Computed values

According to DFT-r2SCAN, WRh5 (#65) has an interband contribution to ε_2 at 0.5 eV of 148, an interband contribution to ε_2 at 0.75 eV of 104, an interband contribution to ε_2 at 1 eV of 82, an interband contribution to ε_2 at 1.25 eV of 65, an interband contribution to ε_2 at 1.5 eV of 62 and an interband contribution to ε_2 at 2 eV of 46.